When a-Sb16Se50Te34 is calculated with r²SCAN+rVV10 (remark: a learned potential made the glass), the density d is 5.25 g/cm^3.

When CsNa2Sc2TiSe6 (space group P-3m1) is calculated with r2SCAN meta-GGA, the ρ_calc is 4.49 g/cm^3, the decomposition energy (negative if stable) is 44 meV/atom, the atomization energy per atom is 4.24 eV atom⁻¹ and the DOS at EF is 0.12 per eV per atom.